DFT results

the barium hafnium sulfide Ba₂Hf₃S₈ (C2/m, #12) was studied in r2SCAN+rVV10, where its energy offset between the first and second valence bands equals 0.04 eV.